- tetragonal GaPd4La2Sb3 in P-4m2, 121Sb Mössbauer spectrum: DFT-r2SCAN average Mössbauer isomer shift (IS) referenced to InSb 1.64 mm/s
- rhombohedral Y8As3PTe4 in R-3m: r2SCAN+rVV10 average Bader volume of Y 16.2 Å^3, average Bader volume of As 33.8 Å^3, average Bader volume of P 32.1 Å^3, average Bader volume of Te 39.8 Å^3
- glassy SiCN:H (17 at.% Si, 49 at.% C, 10 at.% N and 24 at.% H, mass density 1.893 g cm⁻³): r2SCAN+rVV10 (remark: a learned potential made the glass) Cahill–Pohl κ_min at room temperature 1.5 W/m·K, Cahill-Pohl lower limit to the thermal conductivity at high T 2.0 W/m·K, longitudinal sound velocity 8.06 km/s, shear wave velocity 4.73 km/s
- Ba2TiSe4 in I4/mmm, (100) surface, 4.9 Å film: optB88-vdW conduction band minimum below the vacuum level 3.7 eV
- tetragonal Cr3O4 in I41/amd, at a temperature of 600 K: r2SCAN+U κ_lat 7.9 W/m·K, isotope-pure lattice thermal conductivity (LTC) 7.9 W/m·K, phonon thermal conductivity κph in grains of size 100 nm 4.9 W/m·K, phonon thermal diffusivity Dph 2.2 mm²/s, isochoric volumetric heat capacity 3.67 MJ/(m³ K), heat-capacity-weighted anharmonic linewidth (% of frequency) 3.2
- YOI on ZrS2: HSE06 with r2SCAN's spin-orbit shift calculated band gap Eg of ZrS2 1.98 eV, calculated band gap Eg of YOI 4.44 eV
- orthorhombic Al4Ag4Sc3 in Immm: DFT-r2SCAN ε′(633 nm) -4.3, optical dielectric constant (imaginary part, 633 nm) 13
- vacancy-ordered double perovskite TiK2Cl6 in Fm-3m, (111) surface, film thickness 11.2 Å: HISS surface ionisation energy 8.3 eV
- hexagonal Al3NiZr2 in P63/mmc: DFT-r2SCAN net spin moment 0.3 μB/atom
- cubic Au7Li in Fm-3m, (110) surface: DFT-r2SCAN surface energy γ 1.0 J/m2
- rhombohedral Al2MgS4 in R-3m, electrons: r2SCAN + spin-orbit coupling S at carrier concentration 1e+18 cm⁻³ and T = 300 K -558 μV K⁻¹, S at carrier concentration 1e+19 cm⁻³ and T = 300 K -362 μV K⁻¹, S at carrier concentration 1e+20 cm⁻³ and T = 300 K -184 μV K⁻¹, S at carrier concentration 1e+21 cm⁻³ and T = 300 K -62 μV K⁻¹
- tetragonal AgPt3Ba2Si4 in P-4m2: DFT-r2SCAN ħω_p (intraband, unscreened) 4.20 eV, minimum principal-axis bare plasma energy ħω_p,min 2.79 eV, position of the lowest plasmon resonance 12.50 eV, −Re(ε)/Im(ε) at a wavelength of 633 nm 0.64, total solar absorptance of an opaque surface 39 %, visible light transmittance of a 10 nm film 39 %